Simulation summary

TiCrRu5Ir in Amm2, orthorhombic by r²SCAN (remark: doubtful: the cells may be in different spin or electronic states, so their differences needn't come from the stated change) => TiCrIr6–TiCrRu6 mixing energy (P4/mmm endmembers as reference) -10.39 meV/atom